Calculated properties

r²SCAN predicts that Cu5Ga4 (P-1) has an interband contribution to ε2 at 0.5 eV of 113, an interband contribution to ε2 at 0.75 eV of 68, an interband contribution to ε2 at 1 eV of 43, an interband contribution to ε2 at 1.25 eV of 27, an interband contribution to ε2 at 1.5 eV of 19 and an interband contribution to ε2 at 2 eV of 15.
r²SCAN gives Ti₂Pd₈Sb (C2/m) an interband contribution to ε2 at 0.5 eV of 93, an interband contribution to ε2 at 0.75 eV of 64, an interband contribution to ε2 at 1 eV of 42, an interband contribution to ε2 at 1.25 eV of 33, an interband contribution to ε2 at 1.5 eV of 27 and an interband contribution to ε2 at 2 eV of 25.
r²SCAN predicts that Sc2RuCu (P4/mmm) has an interband contribution to ε2 at 0.5 eV of 50, an interband contribution to ε2 at 0.75 eV of 32, an interband contribution to ε2 at 1 eV of 23, an interband contribution to ε2 at 1.25 eV of 17, an interband contribution to ε2 at 1.5 eV of 14 and an interband contribution to ε2 at 2 eV of 14.
r²SCAN predicts that Nb₂CoPd (P4/mmm) has an interband contribution to ε2 at 3 eV of 17 and an interband contribution to ε2 at 5 eV of 12.